First-principles data

MgMn3CrO8 (Cm)
functional: r2SCAN+U
relative volume change on filling with lithium: 1.9 %
average Li intercalation voltage: 3.77 V
mean binding energy of lithium atoms occupying interstitial voids: 3.77 eV/atom
energy above competing phases after full Li insertion: 17 meV/atom
average lithium insertion voltage: 3.77 V